Simulation summary

Calculations on SnVO(PO4) (No. 2) with r²SCAN+U and HSE06 yield a frequency of the strongest IR mode of 1045 1/cm, an absolute infrared intensity of the most intense band of 1486 km/mol, an IR intensity summed over all modes of 8553 km/mol and a highest polar LO phonon frequency of 1151 1/cm.

Calculations on Ca2P2O7 (P21/c) with r2SCAN meta-GGA yield a frequency of the strongest IR mode of 1105 1/cm, an absolute infrared intensity of the most intense band of 913 km/mol, an IR intensity summed over all modes of 7099 km/mol and a highest polar LO phonon frequency of 1218 1/cm.

Calculations on GeV2O4F2 (No. 62) with r²SCAN+U and HSE06 yield a frequency of the strongest IR mode of 497 1/cm, an absolute infrared intensity of the most intense band of 1052 km/mol, an IR intensity summed over all modes of 6348 km/mol and a highest polar LO phonon frequency of 854 1/cm.

With r²SCAN+U and HSE06, we obtain for Ca3Fe2TiO8 (P21) a frequency of the strongest IR mode of 625 1/cm, an absolute infrared intensity of the most intense band of 1625 km/mol, an IR intensity summed over all modes of 16107 km/mol and a highest polar LO phonon frequency of 798 1/cm.

With PBEsol+U, we obtain for CuV3O8 (No. 8) a frequency of the strongest IR mode of 556 1/cm, an absolute infrared intensity of the most intense band of 5233 km/mol, an IR intensity summed over all modes of 17267 km/mol and a highest polar LO phonon frequency of 1049 1/cm.

Calculations on WF5 (No. 15) with r²SCAN+U+rVV10 and HSE06 yield a frequency of the strongest IR mode of 659 1/cm, an absolute infrared intensity of the most intense band of 475 km/mol, an IR intensity summed over all modes of 1654 km/mol and a highest polar LO phonon frequency of 752 1/cm.

Calculations on Yb2O2S (No. 164) with PBEsol+U yield a frequency of the strongest IR mode of 387 1/cm, an absolute infrared intensity of the most intense band of 1708 km/mol, an IR intensity summed over all modes of 3491 km/mol and a highest polar LO phonon frequency of 533 1/cm.

With r2SCAN meta-GGA, we obtain for monoclinic LaTaO4 a frequency of the strongest IR mode of 297 1/cm, an absolute infrared intensity of the most intense band of 960 km/mol, an IR intensity summed over all modes of 8709 km/mol and a highest polar LO phonon frequency of 839 1/cm.

Calculations on RbCu2TaTe4 (No. 40) with r²SCAN+rVV10 and r²SCAN yield a frequency of the strongest IR mode of 228 1/cm, an absolute infrared intensity of the most intense band of 61.7 km/mol, an IR intensity summed over all modes of 290 km/mol and a highest polar LO phonon frequency of 233 1/cm.

With r²SCAN and HSE06, we obtain for GdMoO4F (No. 14) a frequency of the strongest IR mode of 730 1/cm, an absolute infrared intensity of the most intense band of 1284 km/mol, an IR intensity summed over all modes of 5247 km/mol and a highest polar LO phonon frequency of 993 1/cm.

Calculations on ZnNiSnO4 (No. 74) with r²SCAN+U and PBEsol+U yield a frequency of the strongest IR mode of 406 1/cm, an absolute infrared intensity of the most intense band of 1278 km/mol, an IR intensity summed over all modes of 3786 km/mol and a highest polar LO phonon frequency of 667 1/cm.

Calculations on RuC4O4F6 (No. 2) with r²SCAN+rVV10 and HSE06 yield a frequency of the strongest IR mode of 1638 1/cm, an absolute infrared intensity of the most intense band of 804 km/mol, an IR intensity summed over all modes of 4788 km/mol and a highest polar LO phonon frequency of 1668 1/cm.

Calculations on K3O(NO2) (I4cm) with r2SCAN meta-GGA yield a frequency of the strongest IR mode of 1230 1/cm, an absolute infrared intensity of the most intense band of 1089 km/mol, an IR intensity summed over all modes of 2589 km/mol and a highest polar LO phonon frequency of 1255 1/cm.

With r2SCAN meta-GGA, we obtain for TlSmMo2O8 (No. 126) a frequency of the strongest IR mode of 804 1/cm, an absolute infrared intensity of the most intense band of 3065 km/mol, an IR intensity summed over all modes of 9751 km/mol and a highest polar LO phonon frequency of 927 1/cm.

Calculations on SrTi(BO3)2 (No. 148) with r2SCAN meta-GGA yield a frequency of the strongest IR mode of 1211 1/cm, an absolute infrared intensity of the most intense band of 7617 km/mol, an IR intensity summed over all modes of 13711 km/mol and a highest polar LO phonon frequency of 1400 1/cm.

Calculations on Y2In2SeS3 (No. 156) with r²SCAN+rVV10 and r²SCAN yield a frequency of the strongest IR mode of 194 1/cm, an absolute infrared intensity of the most intense band of 1444 km/mol, an IR intensity summed over all modes of 4287 km/mol and a highest polar LO phonon frequency of 305 1/cm.

Calculations on Ag2ZnNiF6 (No. 2) with r²SCAN+U and HSE06 yield a frequency of the strongest IR mode of 188 1/cm, an absolute infrared intensity of the most intense band of 304 km/mol, an IR intensity summed over all modes of 2064 km/mol and a highest polar LO phonon frequency of 503 1/cm.

With r²SCAN+rVV10 and r²SCAN, we obtain for Sr2ZnBiSb (No. 36) a frequency of the strongest IR mode of 140 1/cm, an absolute infrared intensity of the most intense band of 298 km/mol, an IR intensity summed over all modes of 908 km/mol and a highest polar LO phonon frequency of 169 1/cm.